Calculated properties

* C36 Ni2Mg (P63/mmc): r²SCAN energy above hull 0.0 meV/atom, cohesive energy 3.84 eV/atom, states at Fermi level 0.75 per eV per atom, unenhanced Sommerfeld coefficient 5.28 mJ/(mol K²), density 6.14 g/cm³
* Al3AuRu2 (Cmmm): r²SCAN energy above hull 0.0 meV/atom, cohesive energy 5.17 eV/atom, states at Fermi level 0.17 per eV per atom, unenhanced Sommerfeld coefficient 2.46 mJ/(mol K²), density 9.57 g/cm³, formation energy with spin-orbit coupling -0.714 eV/atom
* Ir3Ru2La2B4 (Fmmm): r²SCAN energy above hull 0.0 meV/atom, cohesive energy 6.78 eV/atom, states at Fermi level 0.56 per eV per atom, unenhanced Sommerfeld coefficient 14.4 mJ/(mol K²), density 11.52 g/cm³, formation energy with spin-orbit coupling -0.720 eV/atom
* Ni2Al3: r²SCAN volume change on forming from the elements -1.73 %, heat of formation -309.5 kJ/mol, energy above competing phases -12.5 kJ/mol, Young's modulus 244 GPa, bulk modulus 145 GPa, shear modulus 100 GPa
* Cr2TaC2 (R-3m): PBEsol+DMFT electronic heat capacity coefficient γ 18.425 mJ/(mol K²)
* Cu3Au-type Zn3Ti: PBEsol lowest optical phonon at the zone centre (negative if imaginary) 147.2 cm⁻¹, mean linear thermal expansion coefficient at 300 K 13.65 10⁻⁶/K, mean Grüneisen parameter at 300 K 1.719, heat capacity at constant pressure at 300 K 98.20 J/(mol K), entropy at 298.15 K 133.08 J/(mol K)
* Al2Fe5Si (I4/mmm): r²SCAN energy above hull 85 meV/atom, cohesive energy 4.56 eV/atom, states at Fermi level 0.50 per eV per atom, unenhanced Sommerfeld coefficient 9.44 mJ/(mol K²), density 6.32 g/cm³
* Ba2TeS (R-3m): r²SCAN+rVV10 isochoric heat capacity (50 K) 52.0 J/(mol K), isochoric heat capacity (100 K) 81.6 J/(mol K), isochoric heat capacity (200 K) 94.4 J/(mol K), isochoric heat capacity (298 K) 97.2 J/(mol K), isochoric heat capacity (600 K) 99.2 J/(mol K), isochoric heat capacity (1000 K) 99.6 J/(mol K)
* La3Ni2 (C2/m): r²SCAN energy above hull 5 meV/atom, cohesive energy 4.45 eV/atom, states at Fermi level 0.79 per eV per atom, unenhanced Sommerfeld coefficient 9.35 mJ/(mol K²), density 6.81 g/cm³
* AlPdNb (I4mm), constrained to the NbPdGa lattice: PBEsol+DMFT electronic heat capacity coefficient γ 2.679 mJ/(mol K²)
* Zn5MoZr6 (Cmmm): r²SCAN energy above hull 0.0 meV/atom, cohesive energy 4.21 eV/atom, states at Fermi level 0.66 per eV per atom, unenhanced Sommerfeld coefficient 18.7 mJ/(mol K²), density 7.27 g/cm³
* Th2MnN3 (Immm): r²SCAN, harmonic, at constant volume harmonic heat capacity at 298 K by r2SCAN 123.6 J/(mol K)